When PdPt₃ (I4/mmm) is calculated with r2SCAN, the d ln M/d ln V is 4.82 and the bulk modulus B is 244 GPa.

We ran r2SCAN on CoIr₆Zn (C2/m) and found that its d ln M/d ln V is 1.06 and its bulk modulus B is 310 GPa.

When CoGa₃ (Cmcm) is calculated with r2SCAN, the d ln M/d ln V is 2.31 and the bulk modulus B is 107 GPa.

When HfTi5 (Immm) is calculated with r2SCAN, the d ln M/d ln V is 3.91 and the bulk modulus B is 104 GPa.

We ran r2SCAN on V₅W₂Cr (I4/mmm) and found that its d ln M/d ln V is 15.1 and its bulk modulus B is 185 GPa.

When LaCuF5 (C2/c) is calculated with r2SCAN, the d ln M/d ln V is 0.06 and the bulk modulus B is 61.0 GPa.

We ran r2SCAN on Ca3LaSn2 (Pmc21) and found that its d ln M/d ln V is 0.41 and its bulk modulus B is 37.7 GPa.

We ran r2SCAN on Fe₁₄AlGe (Cmmm) and found that its d ln M/d ln V is 0.62 and its bulk modulus B is 164 GPa.

We ran r2SCAN on Ca₂CoIrN₂ (Pmmm) and found that its d ln M/d ln V is 0.59.

We ran r2SCAN on La₃PN₅ (I4/mcm) and found that its d ln M/d ln V is 0.83 and its bulk modulus B is 137 GPa.

When Ti₈NbMo₂ (C2/m) is calculated with r2SCAN, the d ln M/d ln V is 6.45 and the bulk modulus B is 124 GPa.

We ran r2SCAN on Sc2CoZn (P4/mmm) and found that its d ln M/d ln V is 1.26 and its bulk modulus B is 87.8 GPa.

When Sc₃Zr₂Co₂ (C2/m) is calculated with r2SCAN, the d ln M/d ln V is 3.80 and the bulk modulus B is 80.9 GPa.

When La₂Rh₄As₃P (P4̄m2) is calculated with r2SCAN, the d ln M/d ln V is 6.78 and the bulk modulus B is 142 GPa.

When Y2CrC2 (C2/m) is calculated with r2SCAN, the d ln M/d ln V is 2.81 and the bulk modulus B is 109 GPa.

We ran r2SCAN on Cu₉(PO₄)₈ (P1̄) and found that its d ln M/d ln V is -0.15 and its bulk modulus B is 49.4 GPa.

When YMnGe (Pnma) is calculated with r2SCAN, the d ln M/d ln V is 0.51 and the bulk modulus B is 81.5 GPa.

When Ba₅Sr₂Zn (Pbam) is calculated with r2SCAN, the d ln M/d ln V is 0.40 and the bulk modulus B is 10.2 GPa.

We ran r2SCAN on Zr₂MnPt₃Si₄ (P4̄m2) and found that its d ln M/d ln V is 1.74.

We ran r2SCAN on CeZnGa (P6₃/mmc) and found that its d ln M/d ln V is 0.15 and its bulk modulus B is 59.2 GPa.

We ran r2SCAN on HfTi₅In₄ (P4/mmm) and found that its d ln M/d ln V is 2.27 and its bulk modulus B is 101 GPa.

We ran r2SCAN on Sc₄ZrRh (C2/m) and found that its d ln M/d ln V is 4.47 and its bulk modulus B is 74.6 GPa.

When MnFeRhGe (Pmn21) is calculated with r2SCAN, the d ln M/d ln V is 1.12 and the bulk modulus B is 149 GPa.

When Ba₃Sr₃AuZn₂ (Imm2) is calculated with r2SCAN, the d ln M/d ln V is 0.72 and the bulk modulus B is 18.0 GPa.